| crystal | symmetry | case | functional | Seebeck coefficient S at T = 300 K and doping concentration 1e+18 cm⁻³ [uV/K] | Seebeck coefficient S at T = 300 K and doping concentration 1e+19 cm⁻³ [uV/K] | Seebeck coefficient S at T = 300 K and doping concentration 1e+20 cm⁻³ [uV/K] | Seebeck coefficient S at T = 300 K and doping concentration 1e+21 cm⁻³ [uV/K] |
|---|---|---|---|---|---|---|---|
| Mg3Nb2O8 | Cmce, no. 64 | mobile holes (h⁺) | HSE06+SOC | 729 | 531 | 334 | 148 |
| bismuth pyrotitanate (Bi2Ti2O7) | C2/m, no. 12 | mobile holes (h⁺) | r2SCAN+SOC | 630 | 432 | 239 | 80 |